Simulation summary

SiCl4 (I-43m) (at 0.5 GPa) was studied in DD-r2SCANH (remark: doubtful: the result may owe much to the strain of another method's geometry), where its median energy of the optical transitions equals 15.03 eV. orthorhombic PbAl2HfO6 (Amm2, orthorhombic) was studied in TASK, where its median energy of the optical transitions equals 9.843 eV. Within DD-RSH-CAM, 2H-WTe2 (P63/mmc) (at 4 GPa) is found to have a median energy of the optical transitions of 3.947 eV. Within G0W0+BSE, orthorhombic ordered Sc0.5In0.5N (Cmmm, orthorhombic) (1 + 1 superlattice) is found to have a median energy of the optical transitions of 5.666 eV.